When BaNiO2 [Cmcm, #63] is calculated with r2SCAN+U, the mh* along c is 0.67 mₑ, the hole effective mass along [100] is 5.6 mₑ and the hole eff. mass (b direction) is 15 mₑ.